Task: estimate the r²SCAN result for RbC4N5 (P21/c).
Answer: average Bader volume of Rb 27.8 Å^3, average Bader volume of C 9.4 Å^3 and average Bader volume of N 18.3 Å^3

Task: estimate the r²SCAN result for SrAgZnF6 (C2/c).
Answer: maximum spin moment within an atomic sphere 0.59 Bohr magnetons